Simulation summary

compound  space group  method  result
CsSe5YZn3  R3m, no. 160  r2SCAN  cell volume V (hexagonal axes, 30 atoms) 794.7 Å³
Cd5Sc4Ta  P4/mmm, no. 123  r2SCAN  volume of the unit cell 210.4 Å³; number of formula units Z 1